Formula  Symmetry  System  Method  Remark  Result  expt.
MgZrN2  R-3m  Ni on Zr's site  r2SCAN with HSE06 band edges  further charges may be stable  zero-phonon line (ZPL) for electron capture at q = -1 1.09 eV; reorganization energy for electron capture by the q = -1 defect 0.66 eV; mean phonon energy ħω for electron capture at q = -1 58 meV; S (Huang–Rhys, lower bound) for e⁻ capture at q = -1 11.4; classical barrier for nonradiative electron capture in the -1 charge state 0.07 eV  -
Sn3Ti5  P63/mcm  lead at the titanium position (8-fold site), 1 in 20  TM  -  near-Fermi-level density of states (DOS, window half-width ≈ 0.4 eV) 0.932 states/eV per atom  -
(NH4)2Cd3(SO4)3(OH)2·2H2O  Cmc21  -  r2SCAN+rVV10  -  energy above the hull (EAH) 0.0 meV per atom; E_coh per atom 3.86 eV atom⁻¹; mass density 3.34 g/cm^3  -
B2 RhGd  -  -  BEEF-vdW  -  longitudinal wave velocity vl 3.70 km s⁻¹; S-wave velocity VS 1.74 km s⁻¹; TD 210 K  Debye temperature 198 K (CsCl type, polycrystal, calorimetric, heat pulse calorimetry)
Zn12Cu5Y2  R-3m  -  r2SCAN  -  ΔHf -0.28 eV atom⁻¹  -
Ti2WRh9  R3m  -  r2SCAN  -  bulk modulus B 271 GPa  -
Ru2SrBP  I4mm  -  r2SCAN  -  mean atomic volume 17.4 Å³ per atom  -
ordered Mg0.125Cd0.625Hg0.25Se  Cm  -  PET-OMAD-S (machine-learned potential)  -  Hill-averaged shear modulus GH 13.73 GPa; VRH Young's modulus 37.71 GPa; highest phonon frequency at q = 0 for the cell used in the calculation 274.8 cm-1; ΔE_mix vs. R3m Cd3HgSe4 and R3m Mg3HgSe4 0.601 meV per atom; ν (Hill average) 0.374; aggregate compressional wave velocity VP 3.372 km s⁻¹  -
TlKAs2  Pm  -  r2SCAN+rVV10  -  ΔHf -0.29 eV atom⁻¹  -
HfIrAu  I4mm  -  r2SCAN  -  theoretical band gap with SOC 0.00 eV  -
W(110) deposited on CuAl2-type Ta2B(101)  -  -  r2SCAN+rVV10  -  work of separation (WoS) 5.13 J/m^2; effective work of adhesion min(W_sep, 2γ_metal) 5.13 J/m^2; wetting angle θ 72 deg; separation between the metal and substrate slabs 1.88 Å  -
ordered BaZr0.5Ti0.5O3  Fm-3m  neutral oxygen vacancy, O-rich  r2SCAN  -  E_f (unrelaxed) 6.81 eV  -
In2Rh4MgY  P4/mmm  -  r2SCAN  -  ⟨ε2^inter⟩ (800–2500 nm) 29  -
Bi2AcLi2K  P-3m1  -  r2SCAN shifted to the HSE06 gap + SOC  -  zero-frequency electronic refractive index 3.40; high-frequency dielectric constant ε∞ 11.5; optical constant n at 589 nm 3.20; Δn(λ → ∞) 0.064; Δn at 589 nm 0.014; threshold energy for direct absorption of 1 per micrometer 1.00 eV  -
Ag2CdZrO4  I-4  -  MACE-MPA-0 (machine-learned potential)  -  lowest Γ-point phonon frequency excluding acoustic modes (imaginary reported as negative) 30.68 cm-1  -
hexagonal Ti2AlC(0001) grown on hexagonal BN(0001)  -  -  r2SCAN+rVV10  this method failed a lab check: work of separation  work of interfacial separation 1.15 J/m^2  -